According to PET-OMat-S (machine-learned potential), Ba2CaSi6 in P-3m1 has a unit cell volume of 218.1 Å³ and a number of formula units Z of 1. According to PET-OMat-S (machine-learned potential), Co3Ge in Pm-3m has a unit cell volume of 45.42 Å³ and a number of formula units Z of 1.